DFT results

According to r2SCAN+rVV10, RbF<sub>3</sub> (No. 166) has a unit-cell volume (hexagonal axes) of 190.9 Å³, a number of formula units Z of 3 and a volume per atom of 15.91 Å³.

According to r²SCAN, Cu<sub>5</sub>Pd<sub>6</sub>Ge (No. 65) has a unit cell volume (Z = 2) of 321.0 Å³.

At the vdW-DF2 level, HgMgSe<sub>2</sub> (No. 156) shows a unit cell volume of 125.0 Å³ and a number of formula units Z of 1.

At the GGA-PBEsol level, AlZrTaO6 (P42nm) shows a unit cell volume of 199.3 Å³ and a number of formula units Z of 2.

According to HSE, LaMnCo2 (R-3m) (remark: doubtful: it relaxed to a cell whose proportions differ from the given one's by over 8%) has a cell volume (hexagonal axes, Z = 3) of 255.5 Å³.

At the r2SCAN+rVV10 level, GaZnSi<sub>2</sub>P<sub>4</sub> (No. 166) shows a cell volume V (hexagonal axes, 24 atoms) of 377.3 Å³ and a volume per atom of 15.72 Å³.

At the revTPSS level, AlTeS (No. 14) shows a unit-cell volume of 273.0 Å³ and a number of atoms in the cell of 12.

According to GGA-PBEsol, Bi<sub>3</sub>PtBa (No. 107) has a unit cell volume (10 atoms) of 308.3 Å³ and a volume per atom of 30.83 Å³.

At the r²SCAN level, Cu<sub>3</sub>InO<sub>2</sub> (No. 51) shows a unit cell volume of 185.3 Å³, a number of formula units Z of 2 and a volume per atom of 15.44 Å³.

At the GGA-PBE level, Sn<sub>3</sub>In<sub>2</sub>Ag<sub>2</sub>Au<sub>3</sub> (No. 12) shows a cell volume V (20 atoms) of 483.8 Å³.

At the r²SCAN level, SrZrP<sub>2</sub>O<sub>8</sub> (No. 2) shows a unit cell volume of 313.4 Å³ and a number of formula units Z of 2.

According to r2SCAN+rVV10, B<sub>3</sub>N<sub>3</sub>I<sub>2</sub> (No. 7) has a volume of the unit cell (64 atoms) of 1088 Å³ and a volume per atom of 17.00 Å³.

According to r²SCAN, Ni<sub>4</sub>U<sub>3</sub>P<sub>4</sub> (No. 71) has a unit cell volume of 348.5 Å³, a number of atoms in the cell of 22 and a volume per atom of 15.84 Å³.

According to r²SCAN, TlLiNa<sub>2</sub>I<sub>4</sub> (No. 65) has a conventional cell volume (Z = 2) of 553.7 Å³.

According to MACE-MPA-0 (machine-learned potential), CaGe2 (P6/mmm) has a cell volume of 72.08 Å³ and a number of formula units Z of 1.

At the r²SCAN level, LaYAl2O6 (Imm2) shows a unit-cell volume (20 atoms) of 211.2 Å³.

At the r2SCAN+U level, LiBe2FeO4 (I212121) shows a cell volume of 287.0 Å³ and a number of atoms in the cell of 32.

At the r²SCAN level, NbNa<sub>2</sub>OF<sub>5</sub> (No. 8) shows a conventional cell volume (Z = 2) of 241.7 Å³.

At the r²SCAN level, Rh<sub>48</sub>OsW<sub>23</sub> (No. 6) shows a cell volume V (Z = 1) of 1027 Å³ and a volume per atom of 14.26 Å³.

According to r²SCAN, ZnCu<sub>2</sub>SiSe<sub>4</sub> (No. 121) has a unit cell volume of 337.9 Å³ and a number of formula units Z of 2.

According to PET-OMat-S (machine-learned potential), NbP<sub>2</sub> (No. 12) has a conventional cell volume (Z = 4) of 196.1 Å³.

According to GGA-PBEsol, Zr<sub>2</sub>CN (No. 15) has a volume of the conventional unit cell (32 atoms) of 393.4 Å³.

At the GGA-PBEsol level, InSc<sub>2</sub>Y<sub>3</sub>N<sub>6</sub> (No. 10) shows a cell volume of 156.9 Å³ and a number of atoms in the cell of 12.

According to GGA-PBE, ZnRh<sub>3</sub>MgLi (No. 174) has a unit cell volume (6 atoms) of 85.32 Å³.